According to MACE-MPA-0 (machine-learned potential), tetragonal Ca2GeHfO6 in I4/m has a volume of the unit cell of 238.5 Å³ and a number of atoms in the cell of 20.

According to optB88-vdW, cubic CeIn3 in Pm-3m has a unit-cell volume of 104.7 Å³ and a number of atoms in the cell of 4.

At the SevenNet-l3i5 (machine-learned potential) level, hexagonal Al5CuRu in P-6m2 shows a cell volume V (14 atoms) of 209.6 Å³ and a volume per atom of 14.97 Å³.

According to r²SCAN+rVV10, triclinic Bi2IrO5 in P1 has a unit-cell volume of 868.5 Å³ and a number of formula units Z of 8.

According to r²SCAN+rVV10, full-Heusler Ni2HfSn in Fm-3m has a unit cell volume (16 atoms) of 238.9 Å³.

According to r²SCAN+U, tetragonal CoLaO4Sr in P4/nmm has a cell volume (Z = 2) of 199.4 Å³.

At the DFT (r2SCAN) level, orthorhombic AlCa8CdLi6 in Cmmm shows a unit cell volume of 959.1 Å³ and a number of formula units Z of 2.

According to DFT (r2SCAN), rhombohedral KMnNaS6 in R3 has a cell volume (hexagonal axes) of 580.2 Å³ and a number of formula units Z of 3.

At the hybrid DFT (HSE06) level, rhombohedral GaLa3O6 in R-3 shows a conventional cell volume (hexagonal axes, 30 atoms) of 440.1 Å³ and a volume per atom of 14.67 Å³.

At the DFT (r2SCAN) level, tetragonal C6Hf5Sc in P4/mmm shows a unit-cell volume (Z = 1) of 150.1 Å³.

According to DFT (r2SCAN), Sr2Au8Bi in C2/m has a unit cell volume of 492.1 Å³ and a number of formula units Z of 2.

At the DFT (r2SCAN) level, CaMg2Sb2 in P-3m1 shows a volume of the conventional unit cell of 142.3 Å³ and a number of atoms in the cell of 5.